Computed values

[r²SCAN] Pt₅SnP (platinum tin phosphide) (space group P4/mmm, tetragonal): R at λ = 450 nm = 55 %, R at λ = 550 nm = 53 %, R at λ = 633 nm = 50 %, R at λ = 650 nm = 50 %
[r²SCAN] CuPtF₆ (copper platinum fluoride) (space group P-1, triclinic): c_v at 298 K = 0.438 J/(g K)
[r²SCAN] Na₂CuAsS₄ (space group I-4, tetragonal): EFG V_zz (Cu) = 1.01 ×10²¹ V/m², Cu quadrupolar asymmetry parameter η_Q = 0.00, Cu quadrupolar coupling constant C_Q (absolute value) = 5.40 MHz, highest pure quadrupole resonance frequency of copper = 2.70 MHz, EFG V_zz (As) = 1.64 ×10²¹ V/m², As quadrupolar asymmetry parameter η_Q = 0.00
[r2SCAN+rVV10] LaPdSb (space group P63/mmc) (remark: has imaginary modes): minimum phonon frequency (negative if imaginary) = -33 1/cm
[optB88-vdW] Ca3AuN (space group Pm-3m), -2.4% uniaxial strain along [001]: lowest Γ-point phonon frequency excluding acoustic modes (imaginary reported as negative) = 74.02 1/cm
[r²SCAN] Ca₅Al₂Sn₅ intermetallic (space group C2/m, monoclinic): heat of formation = -0.55 eV per atom
[r²SCAN] Zr₆FeAl₂/β-Ga₂O₃(001) contact: interfacial energy σ = -2.74 J m⁻²
[r²SCAN] La₄Pt₃Cu intermetallic (space group Pmm2, orthorhombic): mean Bader charge on lanthanum atoms = 1.44 e, mean Bader charge on platinum atoms = -1.60 e, mean Bader charge on copper atoms = -0.94 e